Computed values

At the DFT (r2SCAN) level, tetragonal Ca2Zn7Al [P-4m2] shows an energy above hull of 19 meV/atom, a cohesive energy of 2.08 eV/atom, a states at Fermi level of 0.40 per eV per atom, an unenhanced Sommerfeld coefficient of 9.4 mJ/(mol K²) and a density of 5.03 g/cm³. At the DFT (r2SCAN) level, orthorhombic Ti3Pd5 [Ibam] shows an energy above hull of 3 meV/atom, a cohesive energy of 4.94 eV/atom, a states at Fermi level of 0.67 per eV per atom, an unenhanced Sommerfeld coefficient of 12.64 mJ/(mol K²) and a density of 9.20 g/cm³. According to DFT (r2SCAN), BaSrGa4 [P6/mmm] has an energy above hull of 2 meV/atom, a cohesive energy of 3.12 eV/atom, a states at Fermi level of 0.50 per eV per atom, an unenhanced Sommerfeld coefficient of 7.02 mJ/(mol K²) and a density of 5.12 g/cm³. According to DFT (r2SCAN), B2 ScRu [Pm-3m] has a vibrational entropy (50 K) of 4.4 J/(mol K), a vibrational entropy (100 K) of 18.8 J/(mol K), a vibrational entropy (200 K) of 45.0 J/(mol K), a vibrational entropy (298 K) of 63.0 J/(mol K), a vibrational entropy (600 K) of 96.8 J/(mol K) and a vibrational entropy (1000 K) of 122.0 J/(mol K). At the DFT (r2SCAN) level, γ′-Cu3Al shows a heat capacity at constant pressure at 300 K of 96.0 J/(mol K), a specific heat at 300 K of 0.441 J/(g K) and an electrons part of heat capacity of 0.8 J/(mol K). When Cu3Al (phase not stated) is measured, the heat capacity is 96.4 J/(mol K) (298 K). According to DFT (r2SCAN), monoclinic Ca2AlF8 [C2/m] has a vibrational entropy (50 K) of 15 J/(mol K), a vibrational entropy (100 K) of 62 J/(mol K), a vibrational entropy (200 K) of 166 J/(mol K), a vibrational entropy (298 K) of 251 J/(mol K), a vibrational entropy (600 K) of 424 J/(mol K) and a vibrational entropy (1000 K) of 560 J/(mol K). At the DFT (r2SCAN) level, La2CeAu2Zn2Si4 [Immm] shows an energy above hull of 1 meV/atom, a cohesive energy of 4.42 eV/atom, a states at Fermi level of 0.40 per eV per atom, an unenhanced Sommerfeld coefficient of 10.4 mJ/(mol K²), a density of 7.62 g/cm³ and a formation energy with spin-orbit coupling of -0.779 eV/atom. At the DFT (PBEsol) level, monoclinic Lu2Se3 [C2/m] shows a lowest optical phonon at the zone centre (negative if imaginary) of 62.65 cm⁻¹, a mean linear thermal expansion coefficient at 300 K of 10.66 10⁻⁶/K, a mean Grüneisen parameter at 300 K of 0.979, a heat capacity at constant pressure at 300 K of 121.65 J/(mol K) and an entropy at 298.15 K of 200.15 J/(mol K). According to DFT (r2SCAN), Li5Sr2Ag5 [Pmmm] has an energy above hull of 12 meV/atom, a cohesive energy of 2.34 eV/atom, a states at Fermi level of 0.37 per eV per atom, an unenhanced Sommerfeld coefficient of 10.6 mJ/(mol K²) and a density of 4.80 g/cm³. According to DFT (r2SCAN), tetragonal TiFe5Al4 [P4/mmm] has an energy above hull of 91 meV/atom, a cohesive energy of 4.44 eV/atom, a states at Fermi level of 0.50 per eV per atom, an unenhanced Sommerfeld coefficient of 11.8 mJ/(mol K²) and a density of 5.83 g/cm³. According to r2SCAN+rVV10, tetragonal La5SbTe4 [I4/mmm] has an energy above hull of 6 meV/atom, a cohesive energy of 5.19 eV/atom, a states at Fermi level of 0.62 per eV per atom, an unenhanced Sommerfeld coefficient of 14.5 mJ/(mol K²), a density of 6.49 g/cm³ and a formation energy with spin-orbit coupling of -1.789 eV/atom. According to DFT (r2SCAN), hexagonal Y4C2SbS [P-6m2] has an energy above hull of 75 meV/atom, a cohesive energy of 5.81 eV/atom, a states at Fermi level of 0.15 per eV per atom, an unenhanced Sommerfeld coefficient of 2.88 mJ/(mol K²), a density of 5.36 g/cm³ and a formation energy with spin-orbit coupling of -1.163 eV/atom. According to DFT (r2SCAN), monoclinic Ca3Ag4In7 [C2/m] has an energy above hull of 36 meV/atom, a cohesive energy of 2.83 eV/atom, a states at Fermi level of 0.38 per eV per atom, an unenhanced Sommerfeld coefficient of 12.3 mJ/(mol K²) and a density of 6.69 g/cm³. According to PBEsol+DMFT, tetragonal Cr2Ga [I4/mcm] has an electronic heat capacity coefficient γ of 11.010 mJ/(mol K²). At the DFT (r2SCAN) level, tetragonal ScZn4 [I4/mmm] shows an energy above hull of 69 meV/atom, a cohesive energy of 2.22 eV/atom, a states at Fermi level of 0.49 per eV per atom, an unenhanced Sommerfeld coefficient of 5.75 mJ/(mol K²) and a density of 6.22 g/cm³. According to r2SCAN+rVV10, Y6Bi2SbTe3 [C2/m] has an energy above hull of 6 meV/atom, a cohesive energy of 4.87 eV/atom, a states at Fermi level of 0.39 per eV per atom, an unenhanced Sommerfeld coefficient of 11.0 mJ/(mol K²), a density of 6.76 g/cm³ and a formation energy with spin-orbit coupling of -1.407 eV/atom.